* BiAg₃I₆ (space group P312, No. 149): HSE06 with spin-orbit coupling HSE06 linear spin-splitting constant α_VBM 0.05 eV Å, overall uniaxial spin fraction at the conduction band minimum in HSE06 43 %, Eg^dir − Eg (HSE06+SOC) 0.00 eV, overall single-axis fraction of the VBM spin texture (HSE06) 100 %, ΔE_valley (VBM, HSE06) 0.000 meV